Computed values

| compound | symmetry | system | functional | remark | result |
|---|---|---|---|---|---|
| rock-salt MgO | - | V_Mg-Ti_Mg associate | hybrid DFT (HSE06) | - | charge-state transition level (−1/−2) referenced to the VBM 5.85 eV; charge-state transition level (−1/−2) under the CBM 0.70 eV |
| Ba2Ca8ZnCd | I4/mmm | - | optB88-vdW | - | shear sound speed (polycrystalline) 1.863 km s⁻¹; Debye temperature (elastic) 181.7 K |
| KNa2NiO2 | I4/mmm | - | DFT (r2SCAN) | - | K 3p electron count per atom (filled states) 6.0; occupied K 3p band centre relative to the VBM -15.35 eV; Ni 3d electron count per atom (filled states) 8.5; occupied Ni 3d band centre relative to the VBM -2.04 eV; O 2p electron count per atom (filled states) 5.2; occupied O 2p band centre relative to the VBM -3.68 eV |
| CuRh2V | P4/mmm | - | DFT (r2SCAN) | - | E_f -0.30 eV per atom |
| HfCo2Zn | P4/mmm | - | r2SCAN + SOC | - | Co orbital magnetic moment (spin quantization axis along c) 0.056 μ_B; orbital contribution to the Co magnetic moment with spins oriented along the a axis 0.054 μ_B |
| CsAu2F3 | Immm | on the lattice of CsAg2F3 | hybrid DFT (HSE06) | without LO-TO splitting | highest Γ-point phonon frequency 286 cm^-1 |
| InIrRhTi | I-4m2 | +0.5% biaxial strain in the (001) plane | DFT (r2SCAN) | - | lowest optical phonon frequency at Γ (imaginary shown as negative) 136.3 cm^-1 |
| Ge2Te3 | P-31m | at 300 K | r2SCAN+rVV10 | - | median velocity of phonons carrying heat along the worst-conducting direction 1.2 km s⁻¹; median lifetime of the phonons responsible for heat conduction along the hardest heat-flow direction 34 ps |